Calculated properties

Al2 Cd1 S2 Se2 in C2, #5 by r²SCAN -> electron effective mass 0.26 m_0
LiTaSeS in P63mc by r2SCAN shifted to the HSE06 gap -> no(589 nm) 4.96, refractive index n in the crystallographic c direction at λ = 589 nm 3.18
CuAu12Al6 in R-3 by r²SCAN -> bare conduction-electron plasma energy Ep 4.71 eV, minimum Drude plasma frequency over polarization directions 4.64 eV, quasi-static Q_LSPR (−ε1/ε2) at 633 nm 0.77, solar absorptance of an opaque sample 25 %, luminous transmittance of a 10 nm thick film 21 %, hyperbolic window width 0.00 eV
Ba1 P10 Si7 in P1, #1, missing Si atom (VSi), Wyckoff 1a (0.49, 0.64, 0.52), at the chemical potential limit that most favors the defect by r2SCAN with HSE06 band edges (remark: further charges may be stable) -> formation energy (EF = Eg/2) 1.48 eV
Sr on a BP (110) substrate by r2SCAN with HSE06 band edges (remark: this method failed a lab check: a barrier's change between two contacts on one III–V crystal; this method failed a lab check: a barrier's change between two nitrides or other such compounds on Si or Ge) -> Schottky barrier to the conduction band 1.20 eV, Schottky barrier to the valence band 0.74 eV
Na4 Sc3 Te8 U1 in R-3m, #166 by r2SCAN+rVV10 -> magnitude of the spin contribution to the uranium magnetic moment in the presence of SOC 2.55 μ_B
non-crystalline ITZO (Sn:Zn:In = 51:35:14) by r2SCAN+rVV10 (remark: a learned potential made the glass) -> mass density 6.38 g/cm3
Fe2Co2Ni5Au3 in Cm by PET-OMat-S (machine-learned potential) -> mean atomic volume 12.8 Å3/atom
Mg2PN3 in Cmc21, -1% biaxial strain in the (100) plane by GGA-PBEsol -> lowest zone-centre optic mode frequency (negative when imaginary) 235.6 cm⁻¹, average high-frequency dielectric constant 4.284, n_avg (long-wavelength limit, mean over directions) 2.070
Ga3Al3Te2SeS3 in P31m by optB88-vdW -> computed band gap 1.20 eV
As1 Eu1 In1 in P4/nmm, #129 by HSE -> computed band gap 0.00 eV
Mn2 P3 in C2/m, #12 by r²SCAN -> elastic stiffness C46 -8.9 GPa